Simulation summary

Calculations on CaGeSeTe in P2/m, #10 with PBEsol yield a transverse elastic wave velocity in the polycrystal of 2.532 km s⁻¹ and a θ_D from elastic constants of 280.7 K.
Calculations on the Ho-Pt-Al compound HoPtAl in Pnma, #62 with r2SCAN (remark: 4f levels left out) yield a calculated E_gap with SO coupling of 0.00 eV.